Calculated properties

NaCrON (space group Pna21) / r²SCAN / magnetic moment: 0.50 μB per atom
K2GeAs2 (space group Ibam) / r2SCAN+rVV10 / difference 1/ε∞ − 1/ε0 behind the cooling: 0.0650
SrBe3O4 (space group P-62c) / HSE06 / calculated band gap: 5.74 eV
CdZn2SeTe2 (space group I-4m2) / Stillinger-Weber (force field) / bulk modulus: 56 GPa